Calculated properties

1. monoclinic K2RuF5 (C2/m, no. 12): DFT-r2SCAN spacing between the uppermost valence band and the next one of like spin 0.00 eV
2. cubic BaLaCrTiO6 (F-43m, no. 216): r2SCAN+U spacing between the uppermost valence band and the next one of like spin 0.27 eV